Simulation summary

Be₃Mg₅S₆Se₂ (P3m1) | M06-SX | calculated E_gap: 3.74 eV